DFT results

Compound & Space group & System & Functional & Remark & Result \\
\hline
Y$_6$RhS$_5$ & C2/m, #12 & - & r2SCAN & - & width of hyperbolic range 0.00 eV; mean interband ε2 from 800 to 2500 nm 27 \\
NiHfTe & Cmcm, #63 & - & r²SCAN+rVV10 & - & states at the Fermi level per eV per atom of its element (Ni 3d) 0.32; states at the Fermi level per eV per atom of its element (Hf 5d) 0.71; states at the Fermi level per eV per atom of its element (Te 5s) 0.012; states at the Fermi level per eV per atom of its element (Te 5p) 0.34 \\
Ti$_2$NbIr$_5$ & Pbam, #55 & - & r2SCAN & - & field gradient Vzz (Ti) 0.71 ×10²¹ V/m²; field gradient's asymmetry (Ti) 0.89; quadrupole coupling size (Ti) 4.26 MHz; highest NQR line (Ti) 0.835 MHz; field gradient Vzz (Nb) -4.89 ×10²¹ V/m²; field gradient's asymmetry (Nb) 0.86 \\
La6IrBr11 & C2/m & - & r²SCAN+rVV10 & - & nearest neighbours (La–Ir) 2.58 Å; nearest neighbours (La–Br) 3.02 Å \\
Li$_2$Ga$_2$Se$_3$Te & C2, #5 & - & PBEsol & - & static permittivity 9.2 \\
La$_4$Si$_2$O$_7$S$_3$ & I4$_1$/amd, #141 & interstitial H & r²SCAN with HSE06 band edges & - & transition level above valence band (+1/-1) 2.51 eV; transition level below conduction band (+1/-1) 1.24 eV \\
Pnma YScO3(001) on R-3m CaCN2(11-20) & - & - & r²SCAN+rVV10 & - & work of separation 1.47 J/m²; shortest distance across 2.15 Å; interface dipole 0.99 eV \\
WRu4Ga3 & R-3m & - & r2SCAN & metallic, and in good metals electrons carry most of the heat & bulk over shear modulus 2.33; longitudinal sound speed 5.76 km/s; transverse sound speed 3.01 km/s; mean sound speed 3.37 km/s; Debye temperature 418 K; minimum lattice thermal conductivity 1.1 W/(m K) \\